{"compound": "Tutton salt Tl₂Mg(SeO₄)₂·6H₂O", "method": "r2SCAN", "heat capacity at 50 K and constant volume [J/(mol K)]": 127, "heat capacity at 100 K and constant volume [J/(mol K)]": 220, "heat capacity at 200 K and constant volume [J/(mol K)]": 350, "heat capacity at 298 K and constant volume [J/(mol K)]": 440, "heat capacity at 600 K and constant volume [J/(mol K)]": 577, "heat capacity at 1000 K and constant volume [J/(mol K)]": 648}
{"compound": "hexagonal Br3 Rb1 Ti1", "space_group": "P6₃/mmc, No. 194", "system": "-2.4% isotropic strain within the (112̄0) plane", "method": "PBEsol+DMFT", "γ [mJ/(mol K²)]": 46.260}
{"compound": "tetragonal Mg1 Pb2 S2 Se1", "space_group": "I4/mmm, No. 139", "method": "PBEsol", "lowest optical-branch frequency at the BZ center (negative for an imaginary mode) [cm⁻¹]": 36.50, "directionally averaged linear coefficient of thermal expansion (CTE) at 300 K [×10⁻⁶ K⁻¹]": 18.29, "linear thermal expansion coefficient perpendicular to the c axis at 300 K [×10⁻⁶ K⁻¹]": 21.00, "αc at 300 K [×10⁻⁶ K⁻¹]": 12.87, "Grüneisen constant γ at 300 K": 1.878, "Cp at 300 K [J/(mol K)]": 148.14}
{"compound": "tetragonal La5 Se4 Ti1", "space_group": "I4/m, No. 87", "method": "PBEsol+DMFT", "γ [mJ/(mol K²)]": 89.37}
{"compound": "orthorhombic Ag2 Al10 Sr1", "space_group": "Fmmm, No. 69", "method": "r2SCAN", "hull distance [meV/atom]": 63, "energy of cohesion [eV/atom]": 3.42, "total DOS at the Fermi energy [per eV per atom]": 0.34, "band value of the electronic specific heat coefficient [mJ/(mol K²)]": 10.5, "ρ_calc [g/cc]": 4.03}
{"compound": "tetragonal Al1 Co1 Cu1", "space_group": "I4mm, No. 107", "system": "uniaxial strain ∥ [100]: -0.75%", "method": "PBEsol+DMFT", "γ [mJ/(mol K²)]": 4.125}
{"compound": "monoclinic Cu2 Na2 S4 Zr1", "space_group": "C2/m, No. 12", "method": "r2SCAN", "vibrational entropy at 50 K [J/(mol K)]": 29.7, "vibrational entropy at 100 K [J/(mol K)]": 97.2, "vibrational entropy at 200 K [J/(mol K)]": 212.4, "vibrational entropy at 298 K [J/(mol K)]": 292.5, "vibrational entropy at 600 K [J/(mol K)]": 443.7, "vibrational entropy at 1000 K [J/(mol K)]": 557.1}
{"compound": "V2MoSn", "space_group": "P4/mmm", "method": "r2SCAN", "hull distance [meV/atom]": 107, "energy of cohesion [eV/atom]": 4.60, "total DOS at the Fermi energy [per eV per atom]": 0.59, "band value of the electronic specific heat coefficient [mJ/(mol K²)]": 5.52, "ρ_calc [g/cc]": 8.34, "formation energy with SOC [eV/atom]": -0.037}